At the G0W0 with the Bethe-Salpeter equation (from r²SCAN) level, triclinic C14H12N4S2F2 (space group P-1) shows a theoretical optical bandgap at the G0W0/BSE level of 3.93 eV, a G0W0-BSE energy of the first direct exciton of 3.94 eV, a theoretical excitonic binding energy entering the optical bandgap of 1.30 eV and a lowest singlet exciton binding energy based on G0W0 quasiparticle energies of 1.30 eV.